We ran PET-OMAD-S (machine-learned potential) on tolovkite (IrSbS) in P213 and found that its unit cell volume (Z = 4) is 218.7 Å³. When LiNi3O2F6 in P21/c is calculated with PBE+U, the unit cell volume is 256.3 Å³ and the number of formula units Z is 2. We ran optB86b-vdW on BiTaBr6 in P-6m2 and found that its unit cell volume is 358.2 Å³ and its number of atoms in the cell is 8. We ran r²SCAN+rVV10 on Y2(CO3)2(C2O4)·2H2O in Cmcm and found that its unit cell volume (Z = 4) is 1101 Å³ and its volume per atom is 12.51 Å³.